Calculated properties

Calculations on Cu at infinite dilution in intermetallic YNiGa2 (space group Cmcm) with r2SCAN (remark: it replaces Ni; with a chemical potential of -0.46 eV for the replaced atom) yield an enthalpy of dissolution of the solute from its elemental form of 0.03 eV.
Calculations on La at infinite dilution in hcp Zr with r2SCAN (remark: it replaces Zr) yield an enthalpy of dissolution of the solute from its elemental form of 0.77 eV, a dissolution energy at saturation of 0.77 eV, a solute misfit volume of 8.9 Å³ per solute atom and an E_bind of the solute with its most strongly bound neighboring vacancy of 0.48 eV.
With r2SCAN, we obtain for Al at infinite dilution in intermetallic Hf2Ga3 (space group Fdd2) (remark: it replaces Ga; with a chemical potential of -0.39 eV for the replaced atom) an enthalpy of dissolution of the solute from its elemental form of -0.40 eV.
Calculations on Ba at infinite dilution in intermetallic ZrSn2 (space group Fddd) with r2SCAN (remark: it replaces Zr; with a chemical potential of -1.31 eV for the replaced atom) yield an enthalpy of dissolution of the solute from its elemental form of 1.37 eV.